First-principles data

Calculations on electron transport in HgGeS in Pmmn with r2SCAN with spin–orbit coupling (remark: The undoped crystal's own electrons and holes change the coefficient by 10 μV/K or more up to 10²⁰ per cm³ at 300 K, up to 10²⁰ at 600 K and up to 10²⁰ at 900 K, and the second set's often at heavier doping and lower temperature too. Those values hang on the overlap, and on giving electrons and holes the same relaxation time. r2SCAN can close a real gap. HSE06 gives these bands no gap) yield a peak τ-scaled power factor σS²/τ at 300 K of 12 ×10¹⁰ W/(m K² s), a peak τ-scaled power factor σS²/τ at 600 K of 38 ×10¹⁰ W/(m K² s) and a peak τ-scaled power factor σS²/τ at 900 K of 64 ×10¹⁰ W/(m K² s).
Calculations on MgCaRb2Sb2 in P-4m2 with DFT-PBEsol yield a formation energy per atom of -0.69 eV per atom.
With r2SCAN+rVV10+SOC, we obtain for YNiB2 in Amm2 an average volume per atom of 13.5 A^3/atom.
With DFT-PBEsol, we obtain for YIn2Sc2N5 in C2/m a lowest ω_opt(Γ) (< 0 if imaginary) of 113.6 1/cm, an average high-frequency dielectric constant of 9.251, a direction-averaged lattice contribution to the thermal conductivity at 300 K of 7.526 W/(m·K), a mean phonon thermal conductivity κph at 300 K, excluding phonon-isotope scattering of 7.529 W/(m·K) and an isotropically averaged refractive index n(λ → ∞) of 3.042.